SrRhInSn in R3m by r2SCAN → E above hull 101 meV atom⁻¹, E_coh 3.78 eV atom⁻¹, density of states at the Fermi level 0.52 per eV per atom, bare Sommerfeld coefficient 4.88 mJ/(mol K²), volumetric mass density 6.68 g/cm3, E_form (SOC) -0.557 eV atom⁻¹
Cu5Al in C2/m by r2SCAN → E above hull 8 meV atom⁻¹, E_coh 3.97 eV atom⁻¹, density of states at the Fermi level 0.28 per eV per atom, bare Sommerfeld coefficient 3.96 mJ/(mol K²), volumetric mass density 8.04 g/cm3
Ti2RhPd in P4/mmm by r2SCAN → E above hull 50 meV atom⁻¹, E_coh 5.37 eV atom⁻¹, density of states at the Fermi level 0.88 per eV per atom, bare Sommerfeld coefficient 8.28 mJ/(mol K²), volumetric mass density 8.40 g/cm3
SrNi2Ir in R3m by r2SCAN → E above hull 49 meV atom⁻¹, E_coh 4.69 eV atom⁻¹, density of states at the Fermi level 0.70 per eV per atom, bare Sommerfeld coefficient 6.64 mJ/(mol K²), volumetric mass density 8.34 g/cm3, E_form (SOC) -0.133 eV atom⁻¹